Calculated properties

With SCAN, we obtain for silver subfluoride (Ag2F) (space group P-3m1) a volume of the unit cell (3 atoms) of 43.98 Å³ and a volume per atom of 14.66 Å³. With GGA-PBEsol, we obtain for AsNbO₄ (space group I4₁/a) a volume of the unit cell of 263.6 Å³, a number of formula units Z of 4 and a volume per atom of 10.98 Å³. With GGA-PBEsol, we obtain for rutile NiF2 (space group P42/mnm) a volume of the unit cell (Z = 2) of 65.26 Å³. With GGA-PBEsol, we obtain for La₂InSi (space group Amm2) a volume of the unit cell of 225.4 Å³, a number of formula units Z of 2 and a volume per atom of 28.17 Å³. With rev-vdW-DF2, we obtain for Hf₃S₃SeTe₂ (space group P31m) a volume of the unit cell of 227.9 Å³ and a number of atoms in the cell of 9. With PET-OMAD-S (machine-learned potential), we obtain for YScGaN3 (space group I4mm) a volume of the unit cell of 144.0 Å³, a number of atoms in the cell of 12 and a volume per atom of 12.00 Å³. Calculations on TaCoNiRu (space group Pmmm) with r²SCAN yield a volume of the unit cell of 51.92 Å³ and a number of formula units Z of 1. With r²SCAN, we obtain for Li2ZnTiO4 (space group C2221) a volume of the unit cell of 370.9 Å³ and a number of atoms in the cell of 32. With r²SCAN, we obtain for TlPb2Te2Br (space group I4/mmm) a volume of the unit cell of 430.9 Å³, a number of atoms in the cell of 12 and a volume per atom of 35.91 Å³. With GGA-PBEsol, we obtain for Ba2Te2SeS3 (space group Amm2) a volume of the unit cell of 450.0 Å³, a number of formula units Z of 2 and a volume per atom of 28.12 Å³. Calculations on W3GeSi5 (space group Imm2) with MACE-MPA-0 (machine-learned potential) yield a volume of the unit cell (18 atoms) of 248.0 Å³. With PET-OMAD-S (machine-learned potential), we obtain for tungsten mononitride (space group P6₃mc) a volume of the unit cell (Z = 8) of 160.3 Å³ and a volume per atom of 10.02 Å³. With GGA-PBEsol, we obtain for V₂Pd₇Te₂ (space group Amm2) a volume of the unit cell (Z = 2) of 372.7 Å³. With r²SCAN, we obtain for GaSc₂N₃ (space group P3m1) a volume of the unit cell (12 atoms) of 159.5 Å³. With SOGGA, we obtain for Cr3Si (space group Pm-3n) a volume of the unit cell of 88.44 Å³ and a number of atoms in the cell of 8. With r²SCAN, we obtain for LiCaCl3 (space group R3c) a volume of the unit cell (hexagonal axes, 30 atoms) of 700.5 Å³.